{"compound": "CaLaCu₄", "space_group": "#71", "method": "DFT-r2SCAN", "resistivity times mean free path along worst axis [×10⁻¹⁶ Ω m²]": 17.4}
{"compound": "Sc₄SnCBi", "space_group": "#63", "method": "DFT-r2SCAN", "resistivity times mean free path along worst axis [×10⁻¹⁶ Ω m²]": 27.3}
{"compound": "YScRh", "space_group": "P-62m", "method": "DFT-r2SCAN", "resistivity times mean free path along worst axis [×10⁻¹⁶ Ω m²]": 22.0}
{"compound": "MgAl₅", "space_group": "#187", "method": "DFT-r2SCAN", "resistivity times mean free path along worst axis [×10⁻¹⁶ Ω m²]": 8.35}
{"compound": "ErIrGa", "space_group": "Pnma", "method": "DFT-r2SCAN", "resistivity times mean free path along worst axis [×10⁻¹⁶ Ω m²]": 40.7}
{"compound": "Ag₂Zn₇Al₂", "space_group": "#12", "method": "DFT-r2SCAN", "resistivity times mean free path along worst axis [×10⁻¹⁶ Ω m²]": 17.2}
{"compound": "VW₂B₂", "space_group": "#127", "method": "DFT-r2SCAN", "resistivity times mean free path along worst axis [×10⁻¹⁶ Ω m²]": 19.0}
{"compound": "Y₂GaSe", "space_group": "#166", "method": "DFT-r2SCAN", "resistivity times mean free path along worst axis [×10⁻¹⁶ Ω m²]": 46.2}
{"compound": "Y3NiIn3Sn2", "space_group": "P-62m", "method": "DFT-r2SCAN", "resistivity times mean free path along worst axis [×10⁻¹⁶ Ω m²]": 31.3}
{"compound": "W₄SiB", "space_group": "#124", "method": "DFT-r2SCAN", "resistivity times mean free path along worst axis [×10⁻¹⁶ Ω m²]": 15.5}
{"compound": "BaAu₁₂Ga₆", "space_group": "#166", "method": "DFT-r2SCAN", "resistivity times mean free path along worst axis [×10⁻¹⁶ Ω m²]": 18.0}
{"compound": "CaNi₂Ge", "space_group": "#59", "method": "DFT-r2SCAN", "resistivity times mean free path along worst axis [×10⁻¹⁶ Ω m²]": 100}
{"compound": "Ni₂TaIn", "space_group": "#123", "method": "DFT-r2SCAN", "resistivity times mean free path along worst axis [×10⁻¹⁶ Ω m²]": 15.0}
{"compound": "Ba₂SrLaSe₄", "space_group": "#10", "method": "r2SCAN+rVV10", "resistivity times mean free path along worst axis [×10⁻¹⁶ Ω m²]": 40.0}
{"compound": "Cu5Si", "space_group": "Cm", "method": "DFT-r2SCAN", "resistivity times mean free path along worst axis [×10⁻¹⁶ Ω m²]": 11.1}
{"compound": "La₄CO₃", "space_group": "#65", "method": "DFT-r2SCAN", "resistivity times mean free path along worst axis [×10⁻¹⁶ Ω m²]": 17.1}
{"compound": "YRh₃Sn₂", "space_group": "#191", "method": "DFT-r2SCAN", "resistivity times mean free path along worst axis [×10⁻¹⁶ Ω m²]": 59.9}
{"compound": "Ca₅YS₆", "space_group": "#12", "method": "DFT-r2SCAN", "resistivity times mean free path along worst axis [×10⁻¹⁶ Ω m²]": 38.6}
{"compound": "MgPd₅As₂", "space_group": "#12", "method": "DFT-r2SCAN", "resistivity times mean free path along worst axis [×10⁻¹⁶ Ω m²]": 20.6}
{"compound": "Ca3AuSn2", "space_group": "P4/mmm", "method": "DFT-r2SCAN", "resistivity times mean free path along worst axis [×10⁻¹⁶ Ω m²]": 36.1}
{"compound": "CuAuO2", "space_group": "C2/m", "method": "DFT-r2SCAN", "resistivity times mean free path along worst axis [×10⁻¹⁶ Ω m²]": 89.8, "spin polarisation of current [%]": -9}
{"compound": "Ta₂Ni₉Ga", "space_group": "#123", "method": "DFT-r2SCAN", "resistivity times mean free path along worst axis [×10⁻¹⁶ Ω m²]": 54.1}
{"compound": "Hf2ZrCo2Si3", "space_group": "Cmcm", "method": "DFT-r2SCAN", "resistivity times mean free path along worst axis [×10⁻¹⁶ Ω m²]": 31.3, "spin polarisation of current [%]": 18}
{"compound": "TiFe₄Al₈", "space_group": "#139", "method": "DFT-r2SCAN", "resistivity times mean free path along worst axis [×10⁻¹⁶ Ω m²]": 29.9, "spin polarisation of current [%]": 37}